Within Eliashberg theory (on r²SCAN's linear response, with PBEsol's spin-orbit correction), cubic Nb<sub>12</sub>Sn<sub>3</sub>Bi (Fm-3, #202) (spin-orbit: if heavy) is found to have a superconducting temperature by isotropic Eliashberg theory in r2SCAN, with any correction for spin-orbit coupling of 23.0 K, a superconducting temperature by anisotropic Eliashberg theory in r2SCAN, with any correction for spin-orbit coupling of 23.0 K, an electron-phonon coupling λ of 1.77, a logarithmic mean energy of the phonons that couple in r2SCAN, with any correction for spin-orbit coupling of 14.3 meV, a Sommerfeld coefficient γ in r2SCAN, with any correction for spin-orbit coupling of 166.84 mJ/(mol K²) and a London penetration depth without defects in r2SCAN, with any correction for spin-orbit coupling of 116 nm.